{"formula": "Br1 Cl11 O6 Pd12", "sg": "C2", "case": "gap: HSE06, wavelength: 193, period: 100, width: 30, height: 150", "xc": "r²SCAN with the gap of HSE06, with independent particles", "real part of the film's complex refractive index at 193 nm": 2.16, "imaginary part of the film's refractive index at 193 nm": 1.16}